Compound, Space group, System, Method, Remark, Result
Ca4Pt3Ag, No. 166, -, PBEsol, -, average volume per atom 21 A^3/atom
CaAu5, No. 216, -, r2SCAN, -, phonon contribution to the Helmholtz free energy (T = 50 K) 14 meV/atom; phonon contribution to the Helmholtz free energy (T = 100 K) 3 meV/atom; phonon contribution to the Helmholtz free energy (T = 200 K) -33 meV/atom; phonon contribution to the Helmholtz free energy (T = 298 K) -81 meV/atom; phonon contribution to the Helmholtz free energy (T = 600 K) -272 meV/atom; phonon contribution to the Helmholtz free energy (T = 1000 K) -587 meV/atom
MgNiO2, No. 47, -, mBJ, -, electron effective mass 1.49 m_0
LiCa2NpN4, I4/mmm, -, HSE06, -, theoretical electronic band gap 1.2 eV
columbite-type magnesium metavanadate, -, "v_V defect, under the most favorable growth conditions for the defect", r2SCAN with HSE06 band edges, -, formation energy with the Fermi level at midgap 5.97 eV
Sr2GeN2, P42/mbc, -, r2SCAN, -, linear strain along a (%) per 1% increase in volume 0.30; percentage lattice strain Δc/c at 1% volume dilatation 0.39
NiAs/GaN(10-10) Schottky junction, -, -, r2SCAN with HSE06 band edges, this method failed its lab check, barrier height ΦBn 0.92 eV; barrier height ΦBp 2.23 eV
Mg2Ga2Se2S3, No. 164, conduction-band electrons, HSE06 + spin-orbit coupling, -, "S (900 K, doping 1e+18 cm⁻³) -480 μV K⁻¹; S (900 K, doping 1e+19 cm⁻³) -292 μV K⁻¹; S (900 K, doping 1e+20 cm⁻³) -163 μV K⁻¹"